Ga3 Ge3 S2 Sb3 Se1 [P31m], -2% uniaxial strain along [11-20]; DFT (LDA); calculated band gap 0.19 eV
Au2O3(010) [Fdd2]/In6S7(101) [P21/m] interface; r2SCAN+rVV10; work of separation W_sep 1.96 J m⁻²; shortest interatomic distance across the interface 2.06 angstrom; interface dipole barrier 0.70 eV
Al4 Cd1 O7 [C2/c]; DFT (r2SCAN); electron effective mass me* at 15° from the (001) normal 0.41 m₀; electron mass parallel to the b-axis 0.43 m₀; electron effective mass me* at 15° from a 0.45 m₀
Pd1 Sb1 Sr1, (11-20) thin film, about 9 Å thick (on the ordered crystal's own axes); DFT-PBEsol; electron work function 3.90 eV